Computed values

r²SCAN gives BaPd(PO4)2 (space group C2/m) a constant-volume heat capacity at 50 K of 36 J/(mol K), a constant-volume heat capacity at 100 K of 84 J/(mol K), a constant-volume heat capacity at 200 K of 155 J/(mol K), a constant-volume heat capacity at 298 K of 199 J/(mol K), a constant-volume heat capacity at 600 K of 260 J/(mol K) and a constant-volume heat capacity at 1000 K of 283 J/(mol K).
r²SCAN predicts that Ca2Zn2Si3 (space group Cmcm) has an energy above the ground-state hull of 56 meV/atom, an E_coh per atom of 3.42 eV per atom, a N(EF) of 0.20 per eV per atom, a bare Sommerfeld coefficient of 3.29 mJ/(mol K²) and a density of 3.67 g cm⁻³.
r²SCAN gives SrAl2(PO4)2F2 (space group P2_12_12_1, orthorhombic) a phonon entropy at 50 K of 12 J/(mol K), a phonon entropy at 100 K of 46 J/(mol K), a phonon entropy at 200 K of 136 J/(mol K), a phonon entropy at 298 K of 220 J/(mol K), a phonon entropy at 600 K of 422 J/(mol K) and a phonon entropy at 1000 K of 596 J/(mol K).
r²SCAN gives La5Pt4AuAl15 (space group I4mm, tetragonal) an energy above the ground-state hull of 0.0 meV/atom, an E_coh per atom of 4.87 eV per atom, a N(EF) of 0.44 per eV per atom, a bare Sommerfeld coefficient of 25.8 mJ/(mol K²), a density of 6.73 g cm⁻³ and a formation energy with SOC of -0.883 eV per atom.
r²SCAN gives Cs2TiGe3O9 (space group P6_3/m, hexagonal) a phonon entropy at 50 K of 40 J/(mol K), a phonon entropy at 100 K of 116 J/(mol K), a phonon entropy at 200 K of 246 J/(mol K), a phonon entropy at 298 K of 351 J/(mol K), a phonon entropy at 600 K of 573 J/(mol K) and a phonon entropy at 1000 K of 753 J/(mol K).
PET-OMat, harmonic, on a structure that the potential relaxed and DFT didn't predicts that Hf3O5 (space group P2_1, monoclinic) has an upper-to-lower edge frequency ratio of the lowest phonon band gap (machine-learning potential, 1 if no gap) of 1, a zero-point energy from a machine-learned potential of 62.4 meV/atom and a harmonic lattice entropy at 298 K from ML force field phonons of 170.4 J/(mol K).
r2SCAN+rVV10 gives amorphous Si39Hf37Al24 oxide (remark: a learned potential made the glass) a phonon entropy Sph (T = 300 K) of 2.01 k_B per atom and a ZPE of 87.1 meV/atom.
r²SCAN gives V4Ru5Zn (space group P4/mmm, tetragonal) an energy above the ground-state hull of 19 meV/atom, an E_coh per atom of 5.51 eV per atom, a N(EF) of 0.73 per eV per atom, a bare Sommerfeld coefficient of 17.2 mJ/(mol K²) and a density of 9.61 g cm⁻³.
PBEsol+DMFT predicts that the (100) surface of Co4Ni (space group C2/m) (7.1 Å film) has an electronic specific heat coefficient Cel/T of 100.40 mJ/(mol K²).
r2SCAN+rVV10 gives FeNbMo2Se8 (space group Pmm2, orthorhombic) an energy above the ground-state hull of 46 meV/atom, an E_coh per atom of 4.44 eV per atom, a N(EF) of 0.14 per eV per atom, a bare Sommerfeld coefficient of 4.0 mJ/(mol K²) and a density of 6.49 g cm⁻³.
r²SCAN gives clinopyroxene ZnSiO3 (space group C2/c) a phonon entropy at 50 K of 5.5 J/(mol K), a phonon entropy at 100 K of 21.0 J/(mol K), a phonon entropy at 200 K of 55.0 J/(mol K), a phonon entropy at 298 K of 85.0 J/(mol K), a phonon entropy at 600 K of 153.5 J/(mol K) and a phonon entropy at 1000 K of 212.0 J/(mol K). Experiment gives it a standard entropy of 89.5 J/(mol K) (monoclinic, 298 K).
r²SCAN predicts that TmMoO4Cl (space group C2/m, monoclinic) has a constant-volume heat capacity at 50 K of 33.6 J/(mol K), a constant-volume heat capacity at 100 K of 76.3 J/(mol K), a constant-volume heat capacity at 200 K of 118.3 J/(mol K), a constant-volume heat capacity at 298 K of 137.2 J/(mol K), a constant-volume heat capacity at 600 K of 161.0 J/(mol K) and a constant-volume heat capacity at 1000 K of 169.4 J/(mol K).
r²SCAN predicts that CuMg2(AsO4)2 (space group P-1) has a phonon entropy at 50 K of 13 J/(mol K), a phonon entropy at 100 K of 52 J/(mol K), a phonon entropy at 200 K of 146 J/(mol K), a phonon entropy at 298 K of 228 J/(mol K), a phonon entropy at 600 K of 413 J/(mol K) and a phonon entropy at 1000 K of 568 J/(mol K).
r²SCAN predicts that ZnGaAlSe4 (space group I-4, tetragonal) has a constant-volume heat capacity at 50 K of 53.9 J/(mol K), a constant-volume heat capacity at 100 K of 106.4 J/(mol K), a constant-volume heat capacity at 200 K of 149.1 J/(mol K), a constant-volume heat capacity at 298 K of 161.7 J/(mol K), a constant-volume heat capacity at 600 K of 171.5 J/(mol K) and a constant-volume heat capacity at 1000 K of 173.6 J/(mol K).
r2SCAN+rVV10 predicts that Th3As4 (space group I-43d, cubic) has a constant-volume heat capacity at 50 K of 66.5 J/(mol K), a constant-volume heat capacity at 100 K of 128.8 J/(mol K), a constant-volume heat capacity at 200 K of 161.0 J/(mol K), a constant-volume heat capacity at 298 K of 168.0 J/(mol K), a constant-volume heat capacity at 600 K of 172.9 J/(mol K) and a constant-volume heat capacity at 1000 K of 174.3 J/(mol K).
r²SCAN gives CaSn5 (space group Immm, orthorhombic) an energy above the ground-state hull of 98 meV/atom, an E_coh per atom of 3.24 eV per atom, a N(EF) of 0.41 per eV per atom, a bare Sommerfeld coefficient of 5.82 mJ/(mol K²), a density of 6.24 g cm⁻³ and a formation energy with SOC of -0.176 eV per atom.
PBEsol+DMFT gives barium ruthenate (BaRuO3) (space group P6_3mc, hexagonal) (+3% biaxial strain in the (10-10) plane, other dimensions held) an electronic specific heat coefficient Cel/T of 17.175 mJ/(mol K²).
r²SCAN predicts that Ba2TbNbO6 (space group I4/m, tetragonal) has a constant-volume heat capacity at 50 K of 56 J/(mol K), a constant-volume heat capacity at 100 K of 116 J/(mol K), a constant-volume heat capacity at 200 K of 180 J/(mol K), a constant-volume heat capacity at 298 K of 209 J/(mol K), a constant-volume heat capacity at 600 K of 237 J/(mol K) and a constant-volume heat capacity at 1000 K of 245 J/(mol K).
r²SCAN predicts that MgAg7Ga2Sn2 (space group Cmmm, orthorhombic) has an energy above the ground-state hull of 82 meV/atom, an E_coh per atom of 2.80 eV per atom, a N(EF) of 0.33 per eV per atom, a bare Sommerfeld coefficient of 9.4 mJ/(mol K²), a density of 8.41 g cm⁻³ and a formation energy with SOC of 0.034 eV per atom.
r²SCAN predicts that Sc2Ir5GaB2 (space group P4/mbm, tetragonal) has an energy above the ground-state hull of 0.0 meV/atom, an E_coh per atom of 6.80 eV per atom, a N(EF) of 0.11 per eV per atom, a bare Sommerfeld coefficient of 2.7 mJ/(mol K²), a density of 14.24 g cm⁻³ and a formation energy with SOC of -0.892 eV per atom.
r²SCAN gives NiPd2As2 (space group Ibam) an energy above the ground-state hull of 0.0 meV/atom, an E_coh per atom of 4.10 eV per atom, a N(EF) of 0.39 per eV per atom, a bare Sommerfeld coefficient of 4.60 mJ/(mol K²) and a density of 9.12 g cm⁻³.
r²SCAN predicts that YbNiGa (space group Pnma, orthorhombic) has an E_coh per atom of 3.73 eV per atom, a N(EF) of 1.08 per eV per atom, a bare Sommerfeld coefficient of 7.65 mJ/(mol K²), a density of 9.61 g cm⁻³ and a formation energy with SOC of -0.585 eV per atom.
r²SCAN predicts that HfSb (space group P2_13, cubic) has a constant-volume heat capacity at 50 K of 19.8 J/(mol K), a constant-volume heat capacity at 100 K of 37.8 J/(mol K), a constant-volume heat capacity at 200 K of 46.4 J/(mol K), a constant-volume heat capacity at 298 K of 48.2 J/(mol K), a constant-volume heat capacity at 600 K of 49.4 J/(mol K) and a constant-volume heat capacity at 1000 K of 49.8 J/(mol K).
PBEsol+DMFT predicts that TaW2VP4 (space group C2, monoclinic) has an electronic specific heat coefficient Cel/T of 10.000 mJ/(mol K²).